Simulation summary

* Cu₂MgIn₂S₅ in C222₁, #20: r²SCAN+rVV10 magnetic moment 0.00 μB/formula unit